Simulation summary

Li₂Ti₂ON₂ [R3m, No. 160] by DFT-r2SCAN => unit cell volume (hexagonal axes) 186.1 Å³, number of atoms in the cell 21
KPbNbTcO₆ [F4̄3m, No. 216] by r2SCAN+rVV10 => cell volume V 503.6 Å³, number of formula units Z 4